DFT results

r²SCAN+rVV10 gives CsPr2Ag3Te5 (Cmcm) a formation energy of -1.07 eV per atom. r2SCAN predicts that Sr2PdPtZn (Imm2) has a unscreened plasma energy of free electrons of 4.64 eV, a least unscreened plasma energy over polarisations of 3.77 eV, a lowest plasmon of 7.20 eV, a plasmonic quality −ε1/ε2 at 633 nm of 0.17, a sunlight absorbed by an opaque piece of 45 % and a daylight through a 10 nm film of 41 %.